Calculated properties

Q: What does MS1 give for AuSbSn (P2₁3, No. 198) ((001) plane strained biaxially by +3%)?
A: The density of states within about 0.4 eV of the Fermi level is 0.429 states/eV per atom.

Task: estimate the TM result for Ba4As (R-3m).
Answer: density of states within about 0.4 eV of the Fermi level 1.310 states/eV per atom

Task: estimate the MS-B86bl result for AgCu₂Pd₃ (P3̄m1, No. 164).
Answer: density of states within about 0.4 eV of the Fermi level 1.093 states/eV per atom and energy of mixing from PdCu and PdAg in the Pm-3m structure 36.52 meV/atom

Task: estimate the HSE06+D3(BJ) result for a Ta-for-Mo substitution (Ta_Mo) (next to 6 S) in Mo₃ReS₆Se₂ (Imm2, No. 44) (1/6 substitution).
Answer: density of states within about 0.4 eV of the Fermi level 0.106 states/eV per atom